Task: estimate the PBEsol result for LiHf2Os3Si3 (space group Amm2).
Answer: unit cell volume (18 atoms) 263.9 Å³

Task: estimate the r²SCAN+rVV10 result for Bi₃Te₂Cl₁₀ (space group P1̄, no. 2).
Answer: unit cell volume (Z = 2) 866.4 Å³

Q: What does r2SCAN give for Ca₅Rh₂ (space group C2/c, no. 15)?
A: The unit cell volume (28 atoms) is 785.4 Å³.

Task: estimate the r²SCAN+rVV10 result for PrHoSe3 (space group Cmcm).
Answer: unit cell volume 532.2 Å³ and number of formula units Z 4

Task: estimate the PBEsol result for WNbSi₂P₂ (space group P4mm, no. 99).
Answer: unit cell volume 86.69 Å³ and number of formula units Z 1

Task: estimate the r2SCAN result for ordered TiGa₀.₅Al₀.₅ (space group Fm3̄m, no. 225).
Answer: unit cell volume 252.2 Å³ and number of atoms in the cell 16

Task: estimate the LDA result for SnGe₃O₈ (space group C2/m, no. 12).
Answer: unit cell volume 232.9 Å³ and number of formula units Z 2

Task: estimate the PBEsol+D3(BJ) result for kesterite Cu₂HgSnSe₄.
Answer: unit cell volume 387.6 Å³ and number of formula units Z 2

Task: estimate the r2SCAN result for YCr₂SiC (space group Cmcm, no. 63).
Answer: unit cell volume (Z = 4) 296.8 Å³ and volume per atom 14.84 Å³

Task: estimate the PET-MAD-S 1.6 (machine-learned potential) result for zinc-blende GaBi (space group F4̄3m, no. 216).
Answer: unit cell volume (8 atoms) 256.9 Å³

Task: estimate the PET-OMat-S (machine-learned potential) result for NbAl₂ (space group P6₂22, no. 180).
Answer: unit cell volume (Z = 3) 152.7 Å³

Q: What does PET-MAD-S 1.6 (machine-learned potential) give for Ba5LiZn4 (space group P4/mmm)?
A: The unit cell volume (Z = 1) is 351.5 Å³ and the volume per atom is 35.15 Å³.